Crystal	Space group	System	Functional	Remark	Result
Ta2BiO6F	No. 74	free holes	HSE06 with spin–orbit coupling	-	S at carrier concentration 1e+18 cm⁻³ and T = 300 K 770 μV K⁻¹; S at carrier concentration 1e+19 cm⁻³ and T = 300 K 571 μV K⁻¹; S at carrier concentration 1e+20 cm⁻³ and T = 300 K 373 μV K⁻¹; S at carrier concentration 1e+21 cm⁻³ and T = 300 K 179 μV K⁻¹
LiYSiO4	P21/c	electrons	r2SCAN with spin–orbit coupling	-	S at carrier concentration 1e+18 cm⁻³ and T = 300 K -432 μV K⁻¹; S at carrier concentration 1e+19 cm⁻³ and T = 300 K -239 μV K⁻¹; S at carrier concentration 1e+20 cm⁻³ and T = 300 K -84 μV K⁻¹
ZnInAlSe4	I-4	holes	r2SCAN with spin–orbit coupling	-	S at carrier concentration 1e+18 cm⁻³ and T = 300 K 474 μV K⁻¹; S at carrier concentration 1e+19 cm⁻³ and T = 300 K 291 μV K⁻¹; S at carrier concentration 1e+20 cm⁻³ and T = 300 K 169 μV K⁻¹; S at carrier concentration 1e+21 cm⁻³ and T = 300 K 85 μV K⁻¹
magnesium beryllium tin phosphide (MgBeSn2P4)	No. 82	free holes	r2SCAN with spin–orbit coupling	-	S at carrier concentration 1e+18 cm⁻³ and T = 300 K 512 μV K⁻¹; S at carrier concentration 1e+19 cm⁻³ and T = 300 K 320 μV K⁻¹; S at carrier concentration 1e+20 cm⁻³ and T = 300 K 156 μV K⁻¹; S at carrier concentration 1e+21 cm⁻³ and T = 300 K 54 μV K⁻¹
MgSb2Se4	No. 12	free carriers (electrons)	r2SCAN with spin–orbit coupling	The undoped crystal's own electrons and holes change the coefficient by 10 μV/K or more up to 10¹⁸ per cm³ at 900 K, and the second set's often at heavier doping and lower temperature too. Those values hang on the gap, and on giving electrons and holes the same relaxation time. r2SCAN usually makes a gap too narrow. HSE06 gives these bands a gap of 1.21 eV	S at carrier concentration 1e+18 cm⁻³ and T = 300 K -351 μV K⁻¹; S at carrier concentration 1e+19 cm⁻³ and T = 300 K -168 μV K⁻¹; S at carrier concentration 1e+20 cm⁻³ and T = 300 K -56 μV K⁻¹
CsBF4 (caesium tetrafluoroborate)	No. 62	free carriers (electrons)	r2SCAN with spin–orbit coupling	-	S at carrier concentration 1e+18 cm⁻³ and T = 300 K -416 μV K⁻¹; S at carrier concentration 1e+19 cm⁻³ and T = 300 K -224 μV K⁻¹; S at carrier concentration 1e+20 cm⁻³ and T = 300 K -74 μV K⁻¹
Al2O3	C2/m	electrons	r2SCAN with spin–orbit coupling	-	S at carrier concentration 1e+18 cm⁻³ and T = 300 K -385 μV K⁻¹; S at carrier concentration 1e+19 cm⁻³ and T = 300 K -196 μV K⁻¹; S at carrier concentration 1e+20 cm⁻³ and T = 300 K -60 μV K⁻¹
TlInS2	R-3m	holes	HSE06 with spin–orbit coupling	-	S at carrier concentration 1e+18 cm⁻³ and T = 300 K 461 μV K⁻¹; S at carrier concentration 1e+19 cm⁻³ and T = 300 K 265 μV K⁻¹; S at carrier concentration 1e+20 cm⁻³ and T = 300 K 93 μV K⁻¹; S at carrier concentration 1e+21 cm⁻³ and T = 300 K 22 μV K⁻¹
BaWO4	Cmcm	electrons	HSE06 with spin–orbit coupling	-	S at carrier concentration 1e+18 cm⁻³ and T = 300 K -454 μV K⁻¹; S at carrier concentration 1e+19 cm⁻³ and T = 300 K -261 μV K⁻¹; S at carrier concentration 1e+20 cm⁻³ and T = 300 K -104 μV K⁻¹; S at carrier concentration 1e+21 cm⁻³ and T = 300 K -62 μV K⁻¹
half-Heusler SnCoTa	-	free carriers (electrons)	HSE06 with spin–orbit coupling	-	S at carrier concentration 1e+18 cm⁻³ and T = 300 K -565 μV K⁻¹; S at carrier concentration 1e+19 cm⁻³ and T = 300 K -368 μV K⁻¹; S at carrier concentration 1e+20 cm⁻³ and T = 300 K -182 μV K⁻¹; S at carrier concentration 1e+21 cm⁻³ and T = 300 K -57 μV K⁻¹
Ca(PF6)F	P-1	electrons	r2SCAN with spin–orbit coupling	-	S at carrier concentration 1e+18 cm⁻³ and T = 300 K -440 μV K⁻¹; S at carrier concentration 1e+19 cm⁻³ and T = 300 K -247 μV K⁻¹; S at carrier concentration 1e+20 cm⁻³ and T = 300 K -89 μV K⁻¹; S at carrier concentration 1e+21 cm⁻³ and T = 300 K -22 μV K⁻¹
K5AuAs2	P63/mmc	electrons	r2SCAN with spin–orbit coupling	The undoped crystal's own electrons and holes change the coefficient by 10 μV/K or more up to 10¹⁸ per cm³ at 900 K, and the second set's often at heavier doping and lower temperature too. Those values hang on the gap, and on giving electrons and holes the same relaxation time. r2SCAN usually makes a gap too narrow. HSE06 gives these bands a gap of 1.00 eV	S at carrier concentration 1e+18 cm⁻³ and T = 300 K -334 μV K⁻¹; S at carrier concentration 1e+19 cm⁻³ and T = 300 K -151 μV K⁻¹